DFT results

compound, symmetry, system, method, remark, magnetic moment [μB per atom]
Mg2Mn3O8, C2/m, -, r2SCAN+U, -, 0.00
B2 iron monoaluminide, -, +4.5% shear strain between [001] and [110], HSE06 hybrid DFT, "doubtful: the cells may be in different spin or electronic states, so their differences needn't come from the stated change", 0.47
Zn12GaAl3Sb8Te10, P21212, -, r2SCAN+rVV10, -, 0.00
γ-GaSe, R3m, -, HSE06+D3, -, 0.00
Co3Pt5, P4/mmm, -, r2SCAN meta-GGA, -, 1.00
BaCd2Li6O6, R-3, -, DFT (PBEsol), -, 0.00
Fe4NiRh, P3m1, -, r2SCAN meta-GGA, -, 2.29
CdFe2PaO6, P1, -, r2SCAN+U, -, 0.10
In2SiTe, I-42d, -, HSE06+D3, -, 0.00
MnNiCuIn, F-43m, -, r2SCAN meta-GGA, -, 1.06
zincblende aluminum antimonide, -, -, HSE06 hybrid DFT, -, 0.00
F6FeV, R-3, -2% biaxial strain in the (0001) plane, PBEsol+SOC, -, 0.37
N2O2RbScZr2, P6_3mc, -, r2SCAN meta-GGA, -, 0.00
Ba2BiUSe6, P21/c, -, r2SCAN+rVV10, -, 0.00
Cu3Ni, Cmmm, -, r2SCAN meta-GGA, -, 0.00
FeLi3O3, Pnma, -, r2SCAN meta-GGA, -, 0.00
CrS8Ti4, R-3m, -, r2SCAN meta-GGA, -, 0.23
O5SrTeTi, P4/mmm, -, r2SCAN meta-GGA, -, 0.00
TlAuTe, Pbca, -, r2SCAN meta-GGA, -, 0.00
B2NbW, Amm2, -, r2SCAN+rVV10, -, 0.00
In2Se3Zr, P2_1/m, -, HSEsol, -, 0.00
CsCl-type plutonium monoselenide, -, -, optB86b-vdW, -, 2.97
FeS4W3, P-1, -, r2SCAN meta-GGA, -, 0.50
Mg6NbO8, Cmme, -, r2SCAN meta-GGA, -, 0.00